Simulation summary

tetragonal SiO2 (I-42d, no. 122) by DFT (r2SCAN) → electron Fröhlich coupling constant 1.75, electron-polaron binding energy E_b 186 meV, polaron mass for electrons 0.77 m_0, Fröhlich coupling constant α for holes 4.78, mean longitudinal optical phonon energy 104 meV
orthorhombic MgWO4 (Pbcn, no. 60) by DFT (r2SCAN) → electron Fröhlich coupling constant 4.58, electron-polaron binding energy E_b 374 meV, Fröhlich coupling constant α for holes 4.04, polaron binding energy for holes 327 meV, polaron-renormalized hole effective mass 8.1 m_0
orthorhombic Ca4(CN2)N2 (Pnma, no. 62) by DFT (r2SCAN) → electron Fröhlich coupling constant 1.93, electron-polaron binding energy E_b 103 meV, polaron mass for electrons 0.83 m_0, mean longitudinal optical phonon energy 52 meV
orthorhombic KBaPO4 (Pnma, no. 62) by DFT (r2SCAN) → electron Fröhlich coupling constant 3.36, electron-polaron binding energy E_b 152 meV, polaron mass for electrons 1.0 m_0, mean longitudinal optical phonon energy 43 meV
BaSn2Te3 (P-3m1) by r2SCAN+rVV10 and r2SCAN → electron Fröhlich coupling constant 0.939, electron-polaron binding energy E_b 13 meV, polaron mass for electrons 0.25 m_0, Fröhlich coupling constant α for holes 0.897, polaron binding energy for holes 12 meV, polaron-renormalized hole effective mass 0.22 m_0
triclinic InSe3 (P1, no. 1) by r2SCAN+rVV10 and r2SCAN → electron Fröhlich coupling constant 1.28, electron-polaron binding energy E_b 19 meV, polaron mass for electrons 0.75 m_0, Fröhlich coupling constant α for holes 1.80, polaron binding energy for holes 28 meV, polaron-renormalized hole effective mass 2.1 m_0
orthorhombic CaTi2O2(PO4)2 (Fdd2, no. 43) by DFT (r2SCAN) → electron Fröhlich coupling constant 5.56, Fröhlich coupling constant α for holes 4.18, polaron binding energy for holes 304 meV, polaron-renormalized hole effective mass 5.4 m_0, mean longitudinal optical phonon energy 68 meV
CsNdTe2 (R-3m) by r2SCAN+rVV10 and r2SCAN → electron Fröhlich coupling constant 1.71, electron-polaron binding energy E_b 31 meV, polaron mass for electrons 0.65 m_0, Fröhlich coupling constant α for holes 1.75, polaron binding energy for holes 32 meV, polaron-renormalized hole effective mass 0.69 m_0
gamma-Cu3SbS3 by DFT (r2SCAN) → electron Fröhlich coupling constant 0.662, electron-polaron binding energy E_b 16 meV, Fröhlich coupling constant α for holes 0.608, polaron binding energy for holes 15 meV, polaron-renormalized hole effective mass 1.2 m_0, mean longitudinal optical phonon energy 24 meV
tetragonal SrZrN2 (P4/nmm, no. 129) by DFT (r2SCAN) → electron Fröhlich coupling constant 1.46, electron-polaron binding energy E_b 75 meV, polaron mass for electrons 0.59 m_0, Fröhlich coupling constant α for holes 1.95, polaron binding energy for holes 100 meV, polaron-renormalized hole effective mass 1.1 m_0
orthorhombic Ba2Nb2O7 (Cmc2_1, no. 36) by DFT (r2SCAN) → electron Fröhlich coupling constant 4.47, electron-polaron binding energy E_b 270 meV, mean longitudinal optical phonon energy 59 meV
tetragonal Ag2PdF4 (I4/mmm, no. 139) by DFT (r2SCAN) → electron Fröhlich coupling constant 3.16, electron-polaron binding energy E_b 87 meV, polaron mass for electrons 1.3 m_0, Fröhlich coupling constant α for holes 5.85, mean longitudinal optical phonon energy 26 meV
triclinic BaSr2Si3O9 (P-1, no. 2) by DFT (r2SCAN) → electron Fröhlich coupling constant 3.24, electron-polaron binding energy E_b 150 meV, polaron mass for electrons 0.91 m_0, Fröhlich coupling constant α for holes 10.8, mean longitudinal optical phonon energy 44 meV
scheelite-type KReO4 by DFT (r2SCAN) → electron Fröhlich coupling constant 6.90, Fröhlich coupling constant α for holes 10.1, mean longitudinal optical phonon energy 32 meV
orthorhombic CaEr2S4 (Pnma, no. 62) by DFT (r2SCAN) → electron Fröhlich coupling constant 1.51, electron-polaron binding energy E_b 60 meV, polaron mass for electrons 0.64 m_0, Fröhlich coupling constant α for holes 2.08, polaron binding energy for holes 84 meV
trigonal InSnAsSe (P3m1, no. 156) by r2SCAN+rVV10 and r2SCAN → electron Fröhlich coupling constant 0.131, electron-polaron binding energy E_b 3.3 meV, polaron mass for electrons 0.13 m_0, Fröhlich coupling constant α for holes 0.190, polaron binding energy for holes 4.8 meV, polaron-renormalized hole effective mass 0.22 m_0